Simulation summary

BaCuO2 (space group P42/mmc), element: O, temperature: 1200, vacancies: 2
functional: PET-OMat corrected by r2SCAN+U, by classical dynamics
log₁₀ D$_{tr}$ of O (or upper bound) at 1200 K for a vacancy fraction of 2% on its sublattice (classical MD, DFT-corrected potential): -6.49 cm²/s
log O-ion conductivity (or upper bound) at 1200 K with 2% O vacancies: -0.95 log₁₀ of S/cm
activation energy of oxygen self-diffusion with 2% vacancies on the oxygen sublattice from molecular dynamics with a DFT-corrected interatomic potential: 1.45 eV